BaCuCrS$_3$ (space group Cmcm, orthorhombic); r²SCAN, at 300 K with vibrations; mean atomic volume at T = 300 K (r²SCAN, lattice vibrations included) 20.36 Å³ per atom
Ca$_4$U$_2$O$_9$ (space group Cc, monoclinic); r²SCAN, at 300 K with vibrations; mean atomic volume at T = 300 K (r²SCAN, lattice vibrations included) 14.96 Å³ per atom